r²SCAN run on body-centered cubic Mo, uniaxial strain ε = +1% along [111] finished: intrinsic resistivity at 300 K = 5 μΩ-cm; vs expt.: unstrained Mo (Im-3m): resistivity = 5 μΩ cm
r²SCAN run on OsSi (osmium silicide) [Pm-3m] (remark: doubtful) finished: intrinsic resistivity at 300 K = 5 μΩ-cm
GGA-PBEsol run on TaMo3 [P4/mmm] finished: intrinsic resistivity at 300 K = 4 μΩ-cm
GGA-PBEsol run on AgAuSn2 [P-3m1] finished: intrinsic resistivity at 300 K = 11 μΩ-cm
GGA-PBEsol run on W-Ti compound W7Ti [Pm-3] finished: intrinsic resistivity at 300 K = 34 μΩ-cm
r²SCAN run on NbW [Imma] finished: intrinsic resistivity at 300 K = 6 μΩ-cm
GGA-PBEsol run on hcp Cd, +4.5% [0001]/[11-20] shear strain finished: intrinsic resistivity at 300 K = 8 μΩ-cm; vs expt.: unstrained Cd (P63/mmc): resistivity = 6.83 μΩ cm (273 K)
r²SCAN run on Zr-Zn-Bi compound Zr6ZnBi2 [P-62m] finished: intrinsic resistivity at 300 K = 44 μΩ-cm
GGA-PBEsol run on Zr3C2N [I4/mmm] finished: intrinsic resistivity at 300 K = 15 μΩ-cm
GGA-PBEsol run on AlB2-type ZrB2, (10-10) in-plane biaxial strain of -1% finished: intrinsic resistivity at 300 K = 5 μΩ-cm; vs expt.: unstrained ZrB2 (P6/mmm): resistivity = 9.2 μΩ cm (298 K)
GGA-PBEsol run on 211 MAX phase AlNb2C finished: intrinsic resistivity at 300 K = 16 μΩ-cm; vs expt.: resistivity = 29 μΩ cm (300 K)
r²SCAN run on InTe (indium telluride) [Fm-3m] finished: intrinsic resistivity at 300 K = 25 μΩ-cm